First-principles data

compound	space group	case	measured	method	remark	VBM depth below vacuum [eV]
GeS2	-	sheet	-	GGA-PBEsol	-	5.59
BiTeCl	P63mc	sheet, 2 layers	-	HSE06@PBE	doubtful	7.17
GaIn2As2Sb(010) surface	Imm2	thickness t = 6.4 Å	-	r²SCAN	-	4.69
AlAs	-	(110) film, about 14 Å thick	-	GGA-PBEsol	-	5.34
AuCuCs2S2(110) surface	C2/m	-	-	r2SCAN+rVV10	-	2.95
corundum-type In2S3(0001) surface	-	thickness t = 8.8 Å	-	HSE06@PBE	-	7.47
PbSnSSe	-	two-dimensional crystal	-	DFT-LDA	-	4.33
SnSi5	P3m1	(11-20) surface, 6.0 Å film, hydrogen-capped	-	PW91	-	4.92
Al3Ga2Sb5(100) surface	C2	thickness t = 14.5 Å	-	GGA-PBEsol	-	4.57
BiScLi2S4(010) surface	C2/m	thickness t = 5.7 Å	-	SCAN	-	5.24
WMoSe4	-	two-dimensional crystal	-	PW91	-	5.26
HfSSe	P2_1/m	two-dimensional crystal, 3 layers thick	-	optB88-vdW	-	6.11
CsI3(001) surface	Pnma	thickness t = 5.0 Å	-	HSE06@PBE	-	6.70
9R-ZnS(11-20) surface	-	thickness t = 5.6 Å	ZnS (phase not stated): surface ionisation energy 7.5 eV (photothreshold)	DFT-LDA	-	6.31
HgZnSeTe(11-20) surface	R3m	thickness t = 4.4 Å	-	GGA-PBE	-	5.48
PtK2C2(11-20) surface	P-3m1	thickness t = 10.4 Å	-	r²SCAN	-	2.24
In3P2As(100) surface	Imm2	thickness t = 6.3 Å	-	r²SCAN	-	5.32
PtSnS4	-	two-dimensional crystal	-	r²SCAN	-	6.40
2H-SiC(10-10) surface	-	H-passivated thin film, t = 8.0 Å	-	HSE	-	5.60
CoSbS(001) surface	P2_13	thickness t = 5.8 Å	-	GGA-PBE	-	4.44
InN	F-43m	(110) surface, 10.6 Å film	-	r2SCAN+D3(BJ)	-	5.38
Sn2SSe	-	two-dimensional crystal	-	LAK	-	4.25
ZnGeN2(11-20) surface	R3m	thickness t = 9.7 Å	-	GGA-PBE	-	5.34
zinc-blende AlP	F-43m	(110) surface, 17.4 Å film	-	PW91	-	5.78